DFT results

compound	symmetry	case	method	remark	result	measured
scandium monotelluride	#194	(20-23) surface plane	DFT (r2SCAN)	perhaps lowered by a distortion	surface energy γ 0.69 J/m2	-
Hf2Mn3Ni	R-3m	-	DFT (r2SCAN)	-	CIELAB lightness L* 81; CIELAB a* -1; yellowness (b*) 5; CIELAB chroma 5	-
Tl3LaEr2Te6	#12	-	hybrid DFT (HSE06)	4f levels left out	calculated Eg (direct) 1.68 eV; calculated Eg^SOC 0.98 eV; calculated direct band gap with SOC 1.48 eV	-
La2NiZn	#38	at 4.5 GPa	DFT (r2SCAN)	-	softest optical mode frequency at q = 0 (negative if unstable) 54.42 cm⁻¹	-
HfFe4Ge6	#121	-	DFT (r2SCAN)	-	modulus of rigidity 91.1 GPa; modulus of elasticity in tension 219 GPa; Poisson coefficient 0.20; density ρ 8.61 g cm⁻³; bulk modulus B 124 GPa; elastic anisotropy (universal index) 0.13	-
Ta2Zn3Al	P63/mmc	-	DFT (r2SCAN)	-	atomic volume 14.7 A^3/atom	-
sinoite (disilicon dinitride oxide)	-	element: O, hole: whole	r²SCAN, with a whole hole	-	O K-edge E0 (first inflection, FCH) 535.9 eV; O K-edge first-peak energy with a full core hole 536.4 eV; full-core-hole (FCH) O 1s photoabsorption cross section at the lowest-energy peak 1.692 Mb; O K-edge XAS energy at maximum intensity, E_max (FCH) 536.4 eV	-
YBe2(BO3)2(OH)·H2O	P1	-	r²SCAN+rVV10	-	atomic volume 9.2 A^3/atom	-
Ag2CdSiTe3S	Cm	holes	HSE06 + spin-orbit coupling	-	highest power factor normalised by the relaxation time at 300 K 9.3 ×10¹⁰ W/(m K² s); highest power factor normalised by the relaxation time at 600 K 28 ×10¹⁰ W/(m K² s); highest power factor normalised by the relaxation time at 900 K 44 ×10¹⁰ W/(m K² s)	-
C16H8F3NS3	#2	-	r²SCAN+rVV10	-	convex hull distance ΔE_hull 270 meV atom⁻¹; cohesive energy 5.29 eV per atom; density ρ 1.74 g cm⁻³	-
strontium metatantalate	#123	holes	HSE06 + spin-orbit coupling	-	thermopower S with 1e+18 carriers/cm³ at 300 K 705 uV/K; thermopower S with 1e+19 carriers/cm³ at 300 K 507 uV/K; thermopower S with 1e+20 carriers/cm³ at 300 K 310 uV/K; thermopower S with 1e+21 carriers/cm³ at 300 K 128 uV/K	-
Hf2Mn4CuGa2C3	#63	double counting: fixed, bands: r2scan, kelvin: 600	r²SCAN+DMFT at 600 K with a fixed double counting	-	smaller of the magnetic-ion shares of the valence and conduction band edge states in DMFT, taken as 0 when no gap exists or a wide band sets it 0.00 %	-
trigonal tellurium	#152	r2SCAN+rVV10 optimized structure	HISS	-	calculated Eg (direct) 0.86 eV	band gap 0.34 eV (crystalline Te)
SrCa2(PO4)2	#166	-	hybrid DFT (HSE06)	-	calculated E_gap 7.45 eV	-
Rb3Np(PO4)2	#164	-	r²SCAN+U	-	unsigned on-site spin magnetic moment (Np, w/ SOC) 3.34 μ_B	-
RhIrPt2	P4/nmm	-	DFT (r2SCAN)	-	plasma energy ħω_p 6.68 eV; rms Fermi velocity ⟨v_F²⟩^(1/2) 4.57 ×10⁵ m/s; ρλ 5.58 ×10⁻¹⁶ Ω m²; ħω_p,min 5.61 eV; maximum Drude plasma frequency 7.16 eV; ρ0λ along the best axis 4.89 ×10⁻¹⁶ Ω m²	-